## TaMoSi2C4 [P3m1]
vdW-DF3-opt1 results
unit cell volume (Z = 1): 94.54 Å³

## InAlAsSb [No. 25]
SevenNet-0+D3(BJ) (machine-learned potential) results
unit cell volume (4 atoms): 114.3 Å³

## ZnTiO3 (zinc metatitanate) [No. 221]
PET-OMat-S (machine-learned potential) results
unit cell volume (Z = 1): 56.91 Å³

## lutetium orthoaluminate perovskite
r2SCAN results
unit cell volume (Z = 4): 198.4 Å³

## Ta2P [I4/mcm]
PET-MAD-S 1.6 (machine-learned potential) results
unit cell volume (12 atoms): 183.2 Å³

## Mg3NiPt2Sn3 [No. 44]
r2SCAN results
unit cell volume (18 atoms): 361.8 Å³

## IrO2 [Pa-3]
SCAN results
unit cell volume: 116.1 Å³
number of atoms in the cell: 12

## Zr3NbC2N2 [No. 166]
r2SCAN results
unit cell volume (hexagonal axes): 290.2 Å³
number of formula units Z: 3
volume per atom: 12.09 Å³

## LaZnSi3 [I-4m2]
MACE-MPA-0 (machine-learned potential) results
unit cell volume: 191.0 Å³
number of formula units Z: 2
volume per atom: 19.10 Å³

## Cd2Hg3ZnSe3Te3 [No. 8]
r2SCAN results
unit cell volume: 747.7 Å³
number of formula units Z: 2

## NbRu2RhAl2 [No. 99]
WC results
unit cell volume (6 atoms): 85.31 Å³

## Ag5Ti2F13 [No. 12]
PBEsol results
unit cell volume (40 atoms): 536.6 Å³

## hexagonal close-packed molybdenum
r2SCAN results
unit cell volume (2 atoms): 31.94 Å³

## anti-CdI2-type dititanium monoxide [No. 164]
PBE results
unit cell volume: 36.97 Å³
number of formula units Z: 1

## Suzuki phase Li6MgBr8
r2SCAN results
unit cell volume (Z = 4): 1324 Å³

## In2ScAl2N5 [No. 160]
PBEsol results
unit cell volume (hexagonal axes, 30 atoms): 395.4 Å³